When orthorhombic Cu$_{3}$Hf$_{4}$Ir [Pmmm, orthorhombic] is calculated with r2SCAN, the Hf 5d PDOS at E$_{F}$ (states/eV/Hf atom) is 1.22, the Ir 5d PDOS at E$_{F}$ (states/eV/Ir atom) is 0.33 and the Cu 3d PDOS at E$_{F}$ (states/eV/Cu atom) is 0.23.
When monoclinic Ba$_{2}$N$_{6}$SrTc$_{2}$ [C2/m, monoclinic] is calculated with r2SCAN, the Ba-site V$_{zz}$ is 6.91 ×10²¹ V/m², the Ba-site field-gradient asymmetry parameter is 0.33, the Ba quadrupolar coupling constant C$_{Q}$ (absolute value) is 39.4 MHz, the highest Ba NQR frequency is 20.1 MHz, the Sr-site V$_{zz}$ is -6.83 ×10²¹ V/m² and the Sr-site field-gradient asymmetry parameter is 0.06.
We ran r2SCAN on tetragonal Cu$_{3}$La$_{2}$PdSn$_{4}$ [P$\bar{4}$m2, tetragonal] and found that its L* is 78, its redness (a*) is -1, its b* coordinate in CIELAB colour space is 6 and its chroma C* is 6.
We ran r2SCAN on orthorhombic Au$_{13}$Cu$_{3}$ [Amm2, orthorhombic] and found that its worst-axis resistivity scaling figure of merit ρ$_{0}$ × λ is 11.1 ×10⁻¹⁶ Ω m².